| crystal | symmetry | method | result |
|---|---|---|---|
| Zr2AlC | R-3m | r²SCAN | states at the Fermi level per eV per atom of its element (Zr 4d) 0.40; states at the Fermi level per eV per atom of its element (Al 3p) 0.25; states at the Fermi level per eV per atom of its element (C 2p) 0.062 |
| Hf2Rh3Ir3 | Pmmm | r²SCAN | states at the Fermi level per eV per atom of its element (Hf 5d) 0.39; states at the Fermi level per eV per atom of its element (Rh 4d) 0.62; states at the Fermi level per eV per atom of its element (Ir 5d) 0.74 |